DFT results

CSi3 [P-6m2]
functional: GFN1-xTB (tight binding)
volume of the conventional unit cell: 130.8 Å³
number of formula units Z: 2

Zn12Si5GeO24 [P1]
functional: DFT-PBEsol
volume of the conventional unit cell (42 atoms): 527.8 Å³